- IrRhMg₂O₈ (#65): r2SCAN magnetic moment on the rhodium atom 0.73 Bohr magnetons, magnetic moment on the iridium atom 0.05 Bohr magnetons
- U₃AgK₃S₈ (#166): r²SCAN+rVV10 magnetic moment on the uranium atom 1.91 Bohr magnetons